According to r²SCAN+rVV10, PdAuF6 (P21/c) has a phonon entropy S_ph(50 K) of 26.4 J/(mol K), a phonon entropy S_ph(100 K) of 71.2 J/(mol K), a phonon entropy S_ph(200 K) of 150.4 J/(mol K), a phonon entropy S_ph(298 K) of 212.0 J/(mol K), a phonon entropy S_ph(600 K) of 338.4 J/(mol K) and a phonon entropy S_ph(1000 K) of 436.8 J/(mol K).

At the r²SCAN+U+rVV10 level, Rb2InVBr6 (I4/m) shows a convex hull distance ΔE_hull of 97 meV per atom, a DOS at the Fermi level of 0.07 per eV per atom, an unenhanced Sommerfeld coefficient γ of 1.6 mJ/(mol K²) and a theoretical density of 4.28 g/cm^3.

At the PBEsol+DMFT level, Ba3Ti2S6 (I4/mmm) shows a γ_el of 25.06 mJ/(mol K²).

According to r²SCAN+U, MgV(CO3)2 (R-3) has a phonon entropy S_ph(50 K) of 3 J/(mol K), a phonon entropy S_ph(100 K) of 23 J/(mol K), a phonon entropy S_ph(200 K) of 80 J/(mol K), a phonon entropy S_ph(298 K) of 133 J/(mol K), a phonon entropy S_ph(600 K) of 257 J/(mol K) and a phonon entropy S_ph(1000 K) of 368 J/(mol K).

According to DFT (PBEsol), rock-salt SnAs (Fm-3m) (at 2 GPa) has a mean coefficient of linear thermal expansion at T = 300 K of 13.49 10⁻⁶/K, a heat-capacity-weighted average of the mode Grüneisen parameters at 300 K of 1.886, a heat capacity at 300 K under constant pressure of 50.08 J/(mol K) and an entropy at 298.15 K of 82.68 J/(mol K).

According to r2SCAN meta-GGA, SrRhSn2 (Cmcm) has a convex hull distance ΔE_hull of 0.0 meV per atom, an energy of cohesion of 4.12 eV per atom, a DOS at the Fermi level of 0.49 per eV per atom, an unenhanced Sommerfeld coefficient γ of 4.60 mJ/(mol K²), a theoretical density of 6.90 g/cm^3 and an E_form (SOC) of -0.680 eV per atom.

According to r2SCAN meta-GGA, V4Mo3Ru (Pmmm) has a convex hull distance ΔE_hull of 3 meV per atom, an energy of cohesion of 5.47 eV per atom, a DOS at the Fermi level of 0.50 per eV per atom, an unenhanced Sommerfeld coefficient γ of 9.44 mJ/(mol K²) and a theoretical density of 8.76 g/cm^3.

At the DFT (PBEsol) level, ScGe2NbO6 (Amm2) shows a lowest optical phonon frequency at Γ (imaginary shown as negative) of 88.51 cm-1, a ⟨ε_∞⟩ of 5.432, a mean coefficient of linear thermal expansion at T = 300 K of 3.531 10⁻⁶/K, a heat-capacity-weighted average of the mode Grüneisen parameters at 300 K of 0.392, a heat capacity at 300 K under constant pressure of 198.6 J/(mol K) and an entropy at 298.15 K of 223.0 J/(mol K).

According to DFT (PBEsol), TiSi (Cmcm) has a lowest optical phonon frequency at Γ (imaginary shown as negative) of 189.7 cm-1, a mean coefficient of linear thermal expansion at T = 300 K of 7.636 10⁻⁶/K, a heat-capacity-weighted average of the mode Grüneisen parameters at 300 K of 1.450, a heat capacity at 300 K under constant pressure of 42.82 J/(mol K) and an entropy at 298.15 K of 40.36 J/(mol K). Experimentally, TiSi (Pnma) has a linear thermal expansion coefficient of 8.8 10⁻⁶/K (293 to 643 K) and a heat capacity of 45.4 J/(mol K) (298 K). Experimentally, TiSi (orthorhombic, Pnma) has a standard entropy of 49 J/(mol K) (298 K).

According to PBEsol+DMFT, HfIrCoGa (F-43m) has a γ_el of 22.196 mJ/(mol K²).

At the PET-OMAD-S (machine-learned potential) level, CdAlSbSe (R3m) shows an entropy at 298.15 K of 152.00 J/(mol K).

According to r²SCAN, harmonic, LiBaPO4 (P63) has a r2SCAN ratio of the top to the bottom of the first phonon gap (1 if gapless) of 1.39, a vibrational zero-point energy at the r²SCAN level of 82.2 meV per atom and a S_vib(298 K, r2SCAN) of 140.7 J/(mol K).

According to PBEsol+DMFT, Pt5TiGe3 (Amm2) (same cell size and shape as Pt5NiGe3) has a γ_el of 16.344 mJ/(mol K²).

According to r2SCAN meta-GGA, ZrAs (R3m) has a convex hull distance ΔE_hull of 43 meV per atom, an energy of cohesion of 5.57 eV per atom, a DOS at the Fermi level of 0.24 per eV per atom, an unenhanced Sommerfeld coefficient γ of 1.10 mJ/(mol K²) and a theoretical density of 6.74 g/cm^3.

At the PET-OMAD-S (machine-learned potential) level, B2 RuAl shows a mean coefficient of linear thermal expansion at T = 300 K of 8.294 10⁻⁶/K, a heat-capacity-weighted average of the mode Grüneisen parameters at 300 K of 1.818, a heat capacity at 300 K under constant pressure of 44.98 J/(mol K) and an entropy at 298.15 K of 50.68 J/(mol K).

According to r2SCAN meta-GGA, ScMg2Sn3 (Cmmm) has a convex hull distance ΔE_hull of 81 meV per atom, an energy of cohesion of 3.16 eV per atom, a DOS at the Fermi level of 0.43 per eV per atom, an unenhanced Sommerfeld coefficient γ of 6.12 mJ/(mol K²), a theoretical density of 5.44 g/cm^3 and an E_form (SOC) of -0.286 eV per atom.

At the r2SCAN meta-GGA level, La2(SeO4)3 (R-3c) shows a phonon entropy S_ph(50 K) of 87 J/(mol K), a phonon entropy S_ph(100 K) of 185 J/(mol K), a phonon entropy S_ph(200 K) of 338 J/(mol K), a phonon entropy S_ph(298 K) of 456 J/(mol K), a phonon entropy S_ph(600 K) of 702 J/(mol K) and a phonon entropy S_ph(1000 K) of 906 J/(mol K). Experimentally, La2(SeO4)3 (phase not stated) has a standard entropy of 81 cal/(mol K) (298 K).

According to r2SCAN meta-GGA, Pd8CuAs2 (Cm) has a convex hull distance ΔE_hull of 48 meV per atom, an energy of cohesion of 4.11 eV per atom, a DOS at the Fermi level of 0.44 per eV per atom, an unenhanced Sommerfeld coefficient γ of 11.6 mJ/(mol K²) and a theoretical density of 10.61 g/cm^3.

At the r2SCAN meta-GGA level, benitoite-type BaSi4O9 shows a C_V at 50 K of 29 J/(mol K), a C_V at 100 K of 76 J/(mol K), a C_V at 200 K of 158 J/(mol K), a C_V at 298 K of 216 J/(mol K), a C_V at 600 K of 298 J/(mol K) and a C_V at 1000 K of 329 J/(mol K).

According to r2SCAN meta-GGA, amorphous W50B40Si10 (remark: a learned potential made the glass) has a S_vib(300 K) of 2.83 k_B per atom and a zero-point energy per atom of 61.0 meV per atom.

According to r2SCAN meta-GGA, TbMgNi (Cmcm) has a convex hull distance ΔE_hull of 0.0 meV per atom, a DOS at the Fermi level of 0.64 per eV per atom, an unenhanced Sommerfeld coefficient γ of 4.53 mJ/(mol K²) and a theoretical density of 6.33 g/cm^3.

At the self-consistent phonons (a learned potential corrected by r²SCAN+rVV10, on DFT's structure as the potential relaxed it when warm) level, HgAlSi5As3 (P1) (temperature: 300) shows a F_vib(300 K, SCPH, r2SCAN-corrected MLIP) of 4.9 meV per atom, a vibrational entropy at 300 K from SCPH with an r2SCAN-corrected machine-learning potential of 271 J/(mol K), a minimum T with no imaginary phonon modes (SCPH + r²SCAN-corrected MLIP) of 0.0 K and a SCPH anharmonicity σ at T = 300 K excluding zero-point fluctuations (interatomic potential corrected to the r2SCAN level) of 0.18.

At the r2SCAN meta-GGA level, GaCr2Se4 (Fd-3m) shows a convex hull distance ΔE_hull of 26 meV per atom, an energy of cohesion of 3.62 eV per atom, a DOS at the Fermi level of 0.28 per eV per atom, an unenhanced Sommerfeld coefficient γ of 4.62 mJ/(mol K²) and a theoretical density of 5.39 g/cm^3.

According to harmonic phonons in HSE06 (as a correction to r²SCAN's), La2W2O9 (P-1) has a vibrational entropy at 298 K (HSE06) of 281 J/(mol K), an isochoric phonon heat capacity at 298 K (harmonic, HSE06 hybrid functional) of 246 J/(mol K), a HSE06 ratio of the top to the bottom of the first phonon gap (1 if gapless) of 1.08, an ω_max(Γ) (HSE06, no LO-TO splitting) of 938 cm-1, a HSE06 imaginary soft-mode frequency (most negative value, 0 if none) of 0 cm-1 and a lowest ω_opt(Γ) from HSE06 (< 0 if imaginary) of 69 cm-1. Experimentally, it has a standard entropy of 255 J/(mol K).

At the PBEsol+DMFT level, Sc3RhIr2Ge3 (Amm2) shows a γ_el of 7.632 mJ/(mol K²).

According to r2SCAN meta-GGA, Ni6Cu2Al (P42/mnm) has a convex hull distance ΔE_hull of 63 meV per atom, an energy of cohesion of 4.49 eV per atom, a DOS at the Fermi level of 0.84 per eV per atom, an unenhanced Sommerfeld coefficient γ of 17.73 mJ/(mol K²) and a theoretical density of 8.58 g/cm^3.

At the r²SCAN+rVV10 level, CsPrZnTe3 (Cmcm) shows a C_V at 50 K of 87.0 J/(mol K), a C_V at 100 K of 126.6 J/(mol K), a C_V at 200 K of 143.4 J/(mol K), a C_V at 298 K of 146.4 J/(mol K), a C_V at 600 K of 148.8 J/(mol K) and a C_V at 1000 K of 149.4 J/(mol K).

According to r²SCAN+rVV10, amorphous Ga67In18Zn9Al6 oxide (remark: a learned potential made the glass) has a S_vib(300 K) of 2.37 k_B per atom and a zero-point energy per atom of 69.5 meV per atom.

According to r²SCAN, harmonic, BaZn2(AsO4)2 (P21/c) has a r2SCAN ratio of the top to the bottom of the first phonon gap (1 if gapless) of 1.04, a vibrational zero-point energy at the r²SCAN level of 68.0 meV per atom and a S_vib(298 K, r2SCAN) of 302 J/(mol K).

According to PBEsol+DMFT, TiSn2Se6 (P-31m) (same cell size and shape as TiSn2S6) has a γ_el of 3.204 mJ/(mol K²).

At the r2SCAN meta-GGA level, ZnCrO4 (Cmcm) shows a C_V at 50 K of 17.4 J/(mol K), a C_V at 100 K of 49.2 J/(mol K), a C_V at 200 K of 88.8 J/(mol K), a C_V at 298 K of 109.2 J/(mol K), a C_V at 600 K of 135.0 J/(mol K) and a C_V at 1000 K of 143.4 J/(mol K).

According to r2SCAN meta-GGA, La6Mg5In (Cmmm) has a convex hull distance ΔE_hull of 10 meV per atom, an energy of cohesion of 3.10 eV per atom, a DOS at the Fermi level of 1.15 per eV per atom, an unenhanced Sommerfeld coefficient γ of 32.5 mJ/(mol K²) and a theoretical density of 4.72 g/cm^3.